Computed values

Br3Cd2Cl (space group Pm) by r2SCAN+rVV10 => hole effective mass at 14° from the c* axis 1.1 m_0, hole effective mass along the b axis 2.8 m_0, hole mass 14° off the a-axis 3.4 m_0
CuMoO7W (space group C2) by DFT (r2SCAN) => compression modulus 93 GPa